Computed values

Compound	Space group	Method	Orbital-resolved DOS at E_F for Ca 3d (eV⁻¹ per Ca atom)	Orbital-resolved DOS at E_F for Pt 5d (eV⁻¹ per Pt atom)	Orbital-resolved DOS at E_F for Ga 4s (eV⁻¹ per Ga atom)	Orbital-resolved DOS at E_F for Ga 4p (eV⁻¹ per Ga atom)
Ga9Pt2Ca3	Immm	r2SCAN	0.33	0.23	0.043	0.25